| crystal | symmetry | theory | result |
|---|---|---|---|
| C$_{2}$H$_{10}$MgN$_{8}$O$_{4}$ | P2$_{1}$/c, monoclinic | r2SCAN+rVV10 | average Bader volume of Mg 4.7 Å³; average Bader volume of C 8.3 Å³; average Bader volume of O 17.8 Å³; average Bader volume of N 12.7 Å³; average Bader volume of H 2.6 Å³ |
| NbSe3 | P21/m | r2SCAN+rVV10 | average Bader volume of Nb 12.8 Å³; average Bader volume of Se 24.9 Å³ |
| KBCl$_{4}$ | P2$_{1}$/m, monoclinic | r2SCAN+rVV10 | average Bader volume of K 20.9 Å³; average Bader volume of B 2.5 Å³; average Bader volume of Cl 32.0 Å³ |
| SrMnAsF | P4/nmm | r2SCAN meta-GGA | average Bader volume of Sr 17.6 Å³; average Bader volume of Mn 14.1 Å³; average Bader volume of As 31.6 Å³; average Bader volume of F 14.4 Å³ |